Q: What does r2SCAN+rVV10 give for KCaAcBr6 in P-31c?
A: The formation energy is -2.2 eV per atom.

Task: estimate the DFT (r2SCAN) result for NaLaCr2O8 in I-4m2.
Answer: electrons per atom (filled shells, La 5d) 1.0, band centre from the valence band top (filled shells, La 5d) -2.61 eV, electrons per atom (filled shells, La 4f) 0.2, band centre from the valence band top (filled shells, La 4f) -1.58 eV, electrons per atom (filled shells, Cr 3d) 3.9 and band centre from the valence band top (filled shells, Cr 3d) -3.50 eV

Task: estimate the DFT (r2SCAN) result for the Na8BeAl4Si7O24Cl2 (111) surface in P-4 (remark: may be polar).
Answer: surface energy 1.3 J/m²

Task: estimate the r2SCAN+rVV10 result for a self-localized hole in C6H6NNaO3S in P21/c.
Answer: trapping energy 0.50 eV, level above valence band 1.10 eV, distortion energy 0.60 eV and hopping barrier 0.50 eV

Q: What does DFT (r2SCAN) give for LiLa4CoO8 in Cmmm?
A: The volume is 13 Å³ per atom.

Task: estimate the DFT (r2SCAN) result for TaIr2Pd in P4/mmm.
Answer: plasma frequency 4.72 eV, rms Fermi velocity 4.33 ×10⁵ m/s, resistivity times mean free path 10.7 ×10⁻¹⁶ Ω m², lowest plasma frequency 4.47 eV, highest plasma frequency 4.84 eV and resistivity times mean free path along best axis 10.3 ×10⁻¹⁶ Ω m²

Q: What does DFT (r2SCAN) give for ScPdPtCu in I-4m2?
A: The resistivity times mean free path along worst axis is 17.9 ×10⁻¹⁶ Ω m².

Task: estimate the r2SCAN+rVV10 result for Au(111)/PtSe2 monolayer.
Answer: unrelaxed work of separation 0.798 J/m², spacing 2.636 Å, work function of the contact 5.232 eV and change of vacuum level on adding the sheet -0.407 eV

Q: What does r2SCAN+U give for CoIn(BO3)2 in R-3?
A: The electrons per atom (filled shells, B 2p) is 1.0, the band centre from the valence band top (filled shells, B 2p) is -4.91 eV, the electrons per atom (filled shells, O 2p) is 4.9 and the band centre from the valence band top (filled shells, O 2p) is -3.33 eV.

Q: What does hybrid DFT (HSE06) give for KNdGeS4 in P21 (remark: 4f levels left out)?
A: The calculated least direct gap is 3.47 eV.

Q: What does DFT (r2SCAN) give for RuRhInSn in Pmmm?
A: The states at the Fermi level is 0.40 per eV per atom.

Task: estimate the r2SCAN+rVV10 result for C4H17B11 in P21/m.
Answer: calculated least direct gap 3.58 eV

Task: estimate the r2SCAN with HSE06 band edges result for V_In in ordered In0.5Al0.5P in I-42d (defect formation energy minimized over growth conditions) (remark: further charges may be stable).
Answer: formation energy with Fermi level in mid gap 3.59 eV

Q: What does PET-OMat-S (machine-learned potential) give for HfZr3Ta4N4 in I4mm?
A: The volume is 14 Å³ per atom.

Task: estimate the DFT (r2SCAN) result for MnCo3Ga2 in Cmmm (remark: metallic, and in good metals electrons carry most of the heat).
Answer: bulk over shear modulus 1.86, longitudinal sound speed 5.77 km/s, transverse sound speed 3.23 km/s, mean sound speed 3.59 km/s, Debye temperature 470 K and minimum lattice thermal conductivity 1.3 W/(m K)

Task: estimate the DFT (r2SCAN) result for Y7Al in Fm-3m.
Answer: interband ε2 (0.5 eV) 101, interband ε2 (0.75 eV) 57, interband ε2 (1 eV) 34, interband ε2 (1.25 eV) 34, interband ε2 (1.5 eV) 25 and interband ε2 (2 eV) 12